{"formula": "Sr2AgRhO5", "sg": "Cmcm", "xc": "hybrid DFT (HSE06)", "maximum absolute local magnetic moment on Rh (atomic-sphere integration) [μ_B]": 0.64, "maximum absolute local magnetic moment on O (atomic-sphere integration) [μ_B]": 0.23, "maximum absolute local magnetic moment on Ag (atomic-sphere integration) [μ_B]": 0.17}
{"formula": "HfSn3S4Se4", "sg": "Cm", "case": "two-dimensional structure, 2L", "xc": "HSE06+D3", "cleavage energy Ecl [J/m2]": 0.22}
{"formula": "RbNa2VCl6", "sg": "R3", "xc": "r²SCAN+U+rVV10", "NV (300 K) [cm^-3]": 7.8e+20, "ΔE to next VB (same spin) [eV]": 0.01, "absolute VBM↑–VBM↓ separation [eV]": 0.93}
{"formula": "TiCu4ZnGa2", "sg": "P4/mmm", "xc": "DFT (r2SCAN)", "ratio of absorption cross-section to particle volume for a small sphere suspended in water at wavelengths of 400 to 700 nm [μm²/μm³]": 13, "ratio of absorption cross-section to particle volume for a small sphere suspended in water at wavelengths of 700 to 1350 nm [μm²/μm³]": 4.4}
{"formula": "SrNiIn3", "sg": "Pnma", "xc": "DFT (r2SCAN)", "ωp [eV]": 3.23, "vF,rms [×10⁵ m/s]": 5.04, "interconnect figure of merit ρλ [×10⁻¹⁶ Ω m²]": 25.7, "minimum plasma frequency [eV]": 2.37, "maximum plasma energy ħω_p [eV]": 4.29, "best-axis ρλ [×10⁻¹⁶ Ω m²]": 15.2}
{"formula": "LaSc4Si4", "sg": "P2_12_12_1", "xc": "DFT (r2SCAN)", "saturation magnetisation μ_0M_s [T]": 0.073, "degree of spin polarisation at the Fermi energy [%]": 31}
{"formula": "film of NiAl (111) (Pm-3m) on AgCuS (100) (Cmcm)", "xc": "r²SCAN+rVV10", "remark": "this method failed a lab check: work of separation", "work of separation (WoS) [J/m2]": 2.09}
{"formula": "ZnMnF6", "sg": "R-3", "case": "T = 300 K", "xc": "r²SCAN+U", "single-grain lattice thermal conductivity κl (a axis, 100 nm grain) [W m-1 K-1]": 3.6, "b-axis lattice thermal conductivity of a single 100 nm grain [W m-1 K-1]": 3.6, "intragrain lattice thermal conductivity along c for a grain size of 100 nm [W m-1 K-1]": 4.9}